compound  symmetry  theory  ε(0)
lithium erbium sulfide LiErS2  R-3m, no. 166  DFT (r2SCAN)  18.0